Calculated properties

Ga2AlN3 (Immm)
functional: optB88-vdW
unit cell volume (Z = 2): 113.0 Å³

NbN (Fm-3m)
functional: DFT (PBE)
conventional cell volume: 86.44 Å³
number of atoms in the cell: 8
volume per atom: 10.80 Å³